With DFT (r2SCAN), we obtain for rhombohedral ordered ZnGa1.5Al0.5O4 (space group R-3m) (-3% biaxial strain parallel to (0001)) a total (electronic + ionic) dielectric constant of 9.3.
With r2SCAN and HSE06, we obtain for trigonal CuZnPdF6 (space group P-31c) a total (electronic + ionic) dielectric constant of 6.0.